With r2SCAN + spin-orbit coupling, we obtain for orthorhombic Tl2SnO3 in Pnma an undoped Seebeck coefficient at 900 K of -351 μV K⁻¹.
Calculations on triclinic Cu2WO4 in P-1 with r2SCAN + spin-orbit coupling (remark: The undoped crystal's own electrons and holes change the coefficient by 10 μV/K or more up to 10¹⁹ per cm³ at 900 K, and the second set's often at heavier doping and lower temperature too. Those values, of which some even have their sign reversed, hang on the gap, and on giving electrons and holes the same relaxation time. r2SCAN usually makes a gap too narrow. HSE06 gives these bands a gap of 2.29 eV; The holes are so heavy that they may hop rather than move in bands, which the calculation assumes) yield a thermopower S (undoped, best-conducting direction, 600 K) of -801 μV K⁻¹, a thermopower S (undoped, best-conducting direction, 900 K) of -612 μV K⁻¹, a S (undoped, second-best conducting axis, 600 K) of -425 μV K⁻¹, a S (undoped, second-best conducting axis, 900 K) of -254 μV K⁻¹, an undoped Seebeck coefficient along the third-best conducting direction at 600 K of -113 μV K⁻¹ and an undoped Seebeck coefficient along the third-best conducting direction at 900 K of -132 μV K⁻¹.
Calculations on wurtzite-stannite Ag2ZnGeS4 with r2SCAN + spin-orbit coupling (remark: The undoped crystal's own electrons and holes change the coefficient by 10 μV/K or more up to 10¹⁸ per cm³ at 900 K, and the second set's often at heavier doping and lower temperature too. Those values hang on the gap, and on giving electrons and holes the same relaxation time. r2SCAN usually makes a gap too narrow. HSE06 gives these bands a gap of 1.89 eV) yield an intrinsic a-axis thermopower at 900 K of -305 μV K⁻¹, a Sb (undoped, 900 K) of -614 μV K⁻¹ and a c-axis Seebeck coefficient αc (undoped, T = 900 K) of -605 μV K⁻¹.
Calculations on Si3As4 in P-43m with HSE06 + spin-orbit coupling yield an undoped Seebeck coefficient at 600 K of -46 μV K⁻¹ and an undoped Seebeck coefficient at 900 K of -21 μV K⁻¹.
With HSE06 + spin-orbit coupling, we obtain for monoclinic Sn3SeS3 in P21/m a thermopower S (undoped, best-conducting direction, 300 K) of 154 μV K⁻¹, a thermopower S (undoped, best-conducting direction, 600 K) of 183 μV K⁻¹, a thermopower S (undoped, best-conducting direction, 900 K) of 159 μV K⁻¹, a S (undoped, second-best conducting axis, 300 K) of -30 μV K⁻¹, a S (undoped, second-best conducting axis, 600 K) of -4 μV K⁻¹ and a S (undoped, second-best conducting axis, 900 K) of 2 μV K⁻¹.
With HSE06 + spin-orbit coupling, we obtain for hexagonal BaAgSb in P63/mmc an undoped Seebeck coefficient at 300 K of 206 μV K⁻¹, an undoped Seebeck coefficient at 600 K of 80 μV K⁻¹ and an undoped Seebeck coefficient at 900 K of 54 μV K⁻¹.
Calculations on orthorhombic HgCd2S3 in Cmc21 with r2SCAN + spin-orbit coupling (remark: The undoped crystal's own electrons and holes change the coefficient by 10 μV/K or more up to 10¹⁸ per cm³ at 900 K, and the second set's often at heavier doping and lower temperature too. Those values hang on the gap, and on giving electrons and holes the same relaxation time. r2SCAN usually makes a gap too narrow. HSE06 gives these bands a gap of 1.60 eV) yield an intrinsic a-axis thermopower at 600 K of -652 μV K⁻¹, an intrinsic a-axis thermopower at 900 K of -423 μV K⁻¹, a Sb (undoped, 600 K) of -651 μV K⁻¹, a Sb (undoped, 900 K) of -421 μV K⁻¹, a c-axis Seebeck coefficient αc (undoped, T = 600 K) of -696 μV K⁻¹ and a c-axis Seebeck coefficient αc (undoped, T = 900 K) of -445 μV K⁻¹.
Calculations on orthorhombic CuHg2AlTe4 in Pmn21 with r2SCAN + spin-orbit coupling (remark: The undoped crystal's own electrons and holes change the coefficient by 10 μV/K or more up to 10¹⁸ per cm³ at 600 K and up to 10¹⁹ at 900 K, and the second set's often at heavier doping and lower temperature too. Those values, of which some even have their sign reversed, hang on the gap, and on giving electrons and holes the same relaxation time. r2SCAN usually makes a gap too narrow. HSE06 gives these bands a gap of 0.80 eV) yield an intrinsic a-axis thermopower at 900 K of -178 μV K⁻¹, a Sb (undoped, 600 K) of -254 μV K⁻¹ and a Sb (undoped, 900 K) of -194 μV K⁻¹.
Calculations on monoclinic AgCdInSe3 in Cm with HSE06 + spin-orbit coupling yield a thermopower S (undoped, best-conducting direction, 600 K) of -155 μV K⁻¹, a thermopower S (undoped, best-conducting direction, 900 K) of -93 μV K⁻¹, a S (undoped, second-best conducting axis, 600 K) of -506 μV K⁻¹, a S (undoped, second-best conducting axis, 900 K) of -348 μV K⁻¹, an undoped Seebeck coefficient along the third-best conducting direction at 600 K of -638 μV K⁻¹ and an undoped Seebeck coefficient along the third-best conducting direction at 900 K of -442 μV K⁻¹.
With HSE06 + spin-orbit coupling, we obtain for tetragonal La2Ag2O2TeSe in P4mm an undoped Seebeck coefficient at 900 K of -385 μV K⁻¹.
With r2SCAN + spin-orbit coupling, we obtain for orthorhombic Cu3TaSe2S2 in Cmm2 an intrinsic a-axis thermopower at 900 K of 87 μV K⁻¹, a Sb (undoped, 900 K) of 220 μV K⁻¹ and a c-axis Seebeck coefficient αc (undoped, T = 900 K) of 136 μV K⁻¹.
With HSE06 + spin-orbit coupling, we obtain for CaBe2As2 in P-3m1 an undoped Seebeck coefficient at 900 K of -35 μV K⁻¹.
Calculations on rhombohedral ordered Hg0.2Cd0.8Se in R3m with HSE06 + spin-orbit coupling yield an undoped Seebeck coefficient at 600 K of -592 μV K⁻¹ and an undoped Seebeck coefficient at 900 K of -410 μV K⁻¹.
With r2SCAN + spin-orbit coupling, we obtain for SnSe3 in P21/m (remark: The undoped crystal's own electrons and holes change the coefficient by 10 μV/K or more up to 10²⁰ per cm³ at 300 K, up to 10²⁰ at 600 K and up to 10²¹ at 900 K, and the second set's often at heavier doping and lower temperature too. Those values hang on the overlap, and on giving electrons and holes the same relaxation time. r2SCAN can close a real gap. HSE06 gives these bands no gap) a thermopower S (undoped, best-conducting direction, 300 K) of -5 μV K⁻¹, a thermopower S (undoped, best-conducting direction, 900 K) of -10 μV K⁻¹, a S (undoped, second-best conducting axis, 300 K) of 35 μV K⁻¹, a S (undoped, second-best conducting axis, 600 K) of 56 μV K⁻¹ and a S (undoped, second-best conducting axis, 900 K) of 64 μV K⁻¹.
With r2SCAN + spin-orbit coupling, we obtain for CaAg2O4 in I41/a (remark: The undoped crystal's own electrons and holes change the coefficient by 10 μV/K or more up to 10¹⁸ per cm³ at 900 K, and the second set's often at heavier doping and lower temperature too. Those values hang on the gap, and on giving electrons and holes the same relaxation time. r2SCAN usually makes a gap too narrow. HSE06 gives these bands a gap of 2.48 eV) an undoped Seebeck coefficient at 900 K of -452 μV K⁻¹.
With HSE06 + spin-orbit coupling, we obtain for anti-Ruddlesden-Popper Ba4Sb2O in I4/mmm an intrinsic a-axis thermopower at 600 K of -86 μV K⁻¹, an intrinsic a-axis thermopower at 900 K of -110 μV K⁻¹, a c-axis Seebeck coefficient αc (undoped, T = 600 K) of -719 μV K⁻¹ and a c-axis Seebeck coefficient αc (undoped, T = 900 K) of -512 μV K⁻¹.
With r2SCAN + spin-orbit coupling, we obtain for trigonal Ba3Bi2TeO9 in P-3c1 an undoped Seebeck coefficient at 900 K of -444 μV K⁻¹.
With r2SCAN + spin-orbit coupling, we obtain for monoclinic Cu2SiSe3 in Cc (remark: The undoped crystal's own electrons and holes change the coefficient by 10 μV/K or more up to 10¹⁸ per cm³ at 600 K and up to 10¹⁹ at 900 K, and the second set's often at heavier doping and lower temperature too. Those values, of which some even have their sign reversed, hang on the gap, and on giving electrons and holes the same relaxation time. r2SCAN usually makes a gap too narrow. HSE06 gives these bands a gap of 1.37 eV) a thermopower S (undoped, best-conducting direction, 600 K) of -254 μV K⁻¹, a thermopower S (undoped, best-conducting direction, 900 K) of -180 μV K⁻¹, a S (undoped, second-best conducting axis, 600 K) of -425 μV K⁻¹, a S (undoped, second-best conducting axis, 900 K) of -285 μV K⁻¹, an undoped Seebeck coefficient along the third-best conducting direction at 600 K of -458 μV K⁻¹ and an undoped Seebeck coefficient along the third-best conducting direction at 900 K of -262 μV K⁻¹.
With r2SCAN + spin-orbit coupling, we obtain for monoclinic Rb3BAs2 in C2/c an undoped Seebeck coefficient at 900 K of -823 μV K⁻¹.
With HSE06 + spin-orbit coupling, we obtain for ZnSnAs2 in P-4m2 an intrinsic a-axis thermopower at 300 K of -519 μV K⁻¹, an intrinsic a-axis thermopower at 600 K of -298 μV K⁻¹, an intrinsic a-axis thermopower at 900 K of -211 μV K⁻¹, a c-axis Seebeck coefficient αc (undoped, T = 300 K) of -537 μV K⁻¹, a c-axis Seebeck coefficient αc (undoped, T = 600 K) of -277 μV K⁻¹ and a c-axis Seebeck coefficient αc (undoped, T = 900 K) of -177 μV K⁻¹.
With r2SCAN + spin-orbit coupling, we obtain for hexagonal LaAuSn in P63mc (remark: The undoped crystal's own electrons and holes change the coefficient by 10 μV/K or more up to 10²⁰ per cm³ at 300 K, up to 10²⁰ at 600 K and up to 10²⁰ at 900 K, and the second set's often at heavier doping and lower temperature too. Those values, of which some even have their sign reversed, hang on the overlap, and on giving electrons and holes the same relaxation time. r2SCAN can close a real gap) an intrinsic a-axis thermopower at 300 K of -12 μV K⁻¹, an intrinsic a-axis thermopower at 600 K of -5 μV K⁻¹, an intrinsic a-axis thermopower at 900 K of 16 μV K⁻¹, a c-axis Seebeck coefficient αc (undoped, T = 300 K) of -80 μV K⁻¹, a c-axis Seebeck coefficient αc (undoped, T = 600 K) of -51 μV K⁻¹ and a c-axis Seebeck coefficient αc (undoped, T = 900 K) of -28 μV K⁻¹.
Calculations on monoclinic La2AgP2O in C2/m with r2SCAN + spin-orbit coupling (remark: The undoped crystal's own electrons and holes change the coefficient by 10 μV/K or more up to 10¹⁹ per cm³ at 600 K and up to 10²⁰ at 900 K, and the second set's often at heavier doping and lower temperature too. Those values hang on the gap, and on giving electrons and holes the same relaxation time. r2SCAN usually makes a gap too narrow. HSE06 gives these bands a gap of 0.57 eV) yield an undoped Seebeck coefficient at 300 K of -72 μV K⁻¹, an undoped Seebeck coefficient at 600 K of 0 μV K⁻¹ and an undoped Seebeck coefficient at 900 K of 22 μV K⁻¹.
With r2SCAN + spin-orbit coupling, we obtain for tetragonal ordered AgIn0.5Ga0.5S2 in I-4 (remark: The undoped crystal's own electrons and holes change the coefficient by 10 μV/K or more up to 10¹⁸ per cm³ at 900 K, and the second set's often at heavier doping and lower temperature too. Those values hang on the gap, and on giving electrons and holes the same relaxation time. r2SCAN usually makes a gap too narrow. HSE06 gives these bands a gap of 1.83 eV) an intrinsic a-axis thermopower at 600 K of -756 μV K⁻¹, an intrinsic a-axis thermopower at 900 K of -506 μV K⁻¹, a c-axis Seebeck coefficient αc (undoped, T = 600 K) of -747 μV K⁻¹ and a c-axis Seebeck coefficient αc (undoped, T = 900 K) of -523 μV K⁻¹.
Calculations on monoclinic BiInSe2 in C2/m with r2SCAN + spin-orbit coupling (remark: The undoped crystal's own electrons and holes change the coefficient by 10 μV/K or more up to 10²⁰ per cm³ at 300 K, up to 10²⁰ at 600 K and up to 10²⁰ at 900 K, and the second set's often at heavier doping and lower temperature too. Those values hang on the overlap, and on giving electrons and holes the same relaxation time. r2SCAN can close a real gap. HSE06 gives these bands no gap) yield an undoped Seebeck coefficient at 300 K of 21 μV K⁻¹, an undoped Seebeck coefficient at 600 K of 28 μV K⁻¹ and an undoped Seebeck coefficient at 900 K of 23 μV K⁻¹.
With HSE06 + spin-orbit coupling, we obtain for orthorhombic ordered W0.5Mo0.5S2 in Amm2 an undoped Seebeck coefficient at 900 K of -69 μV K⁻¹.
Calculations on Ru2As3P in Pm with r2SCAN + spin-orbit coupling (remark: The undoped crystal's own electrons and holes change the coefficient by 10 μV/K or more up to 10¹⁸ per cm³ at 600 K and up to 10²⁰ at 900 K, and the second set's often at heavier doping and lower temperature too. Those values hang on the gap, and on giving electrons and holes the same relaxation time. r2SCAN usually makes a gap too narrow. HSE06 gives these bands a gap of 0.84 eV) yield an undoped Seebeck coefficient at 300 K of 329 μV K⁻¹, an undoped Seebeck coefficient at 600 K of 115 μV K⁻¹ and an undoped Seebeck coefficient at 900 K of 33 μV K⁻¹.
With HSE06 + spin-orbit coupling, we obtain for orthorhombic ordered Cd0.75Zn0.25O in Pmn21 an undoped Seebeck coefficient at 900 K of -579 μV K⁻¹.
With HSE06 + spin-orbit coupling, we obtain for orthorhombic K2CdPb in Cmcm a c-axis Seebeck coefficient αc (undoped, T = 300 K) of -259 μV K⁻¹, a c-axis Seebeck coefficient αc (undoped, T = 600 K) of -232 μV K⁻¹ and a c-axis Seebeck coefficient αc (undoped, T = 900 K) of -218 μV K⁻¹.
Calculations on orthorhombic Cs2SnAs2 in Ibam with r2SCAN + spin-orbit coupling (remark: The undoped crystal's own electrons and holes change the coefficient by 10 μV/K or more up to 10¹⁸ per cm³ at 900 K, and the second set's often at heavier doping and lower temperature too. Those values hang on the gap, and on giving electrons and holes the same relaxation time. r2SCAN usually makes a gap too narrow. HSE06 gives these bands a gap of 1.68 eV) yield an intrinsic a-axis thermopower at 900 K of 164 μV K⁻¹, a Sb (undoped, 900 K) of 381 μV K⁻¹ and a c-axis Seebeck coefficient αc (undoped, T = 900 K) of -477 μV K⁻¹.
Calculations on Bi2Se3 in C2/m with HSE06 + spin-orbit coupling yield an undoped Seebeck coefficient along the third-best conducting direction at 300 K of -38 μV K⁻¹, an undoped Seebeck coefficient along the third-best conducting direction at 600 K of 116 μV K⁻¹ and an undoped Seebeck coefficient along the third-best conducting direction at 900 K of 103 μV K⁻¹.
With r2SCAN + spin-orbit coupling, we obtain for defect chalcopyrite cadmium gallium telluride an undoped Seebeck coefficient at 900 K of -225 μV K⁻¹.
With r2SCAN + spin-orbit coupling, we obtain for orthorhombic CaCuScTe2Se in Cmcm (remark: The undoped crystal's own electrons and holes change the coefficient by 10 μV/K or more up to 10¹⁸ per cm³ at 600 K and up to 10¹⁹ at 900 K, and the second set's often at heavier doping and lower temperature too. Those values hang on the gap, and on giving electrons and holes the same relaxation time. r2SCAN usually makes a gap too narrow. HSE06 gives these bands a gap of 0.84 eV) an undoped Seebeck coefficient at 300 K of 163 μV K⁻¹, an undoped Seebeck coefficient at 600 K of 64 μV K⁻¹ and an undoped Seebeck coefficient at 900 K of 42 μV K⁻¹.